| compound | ordered moment [μB], measured |
|---|---|
| TbZn2 (Imma, KHg2 type, for Tb) | 8.9 |
| NdBa2Cu3O6 (for Nd, along c, 0 K) | 0.76 |
| ErTiO3 (polycrystal, for Er) | 8.5 |
| TbCo2Ge2 (I4/mmm, polycrystal, refined with no Co order, for Tb, along c, 4.2 K) | 8.84 |
| HoPd2Sn (for Ho, 1.2 K) | 4.3 |
| NpFe2 (polycrystal, Laves phase, for Np, 5 K) | 1 |
| Cr2As (P4/nmm, Cr II site, for Cr, 77 K) | 1.2 |
| ErAl2 (Fd-3m, C15, for Er) | 8.8 |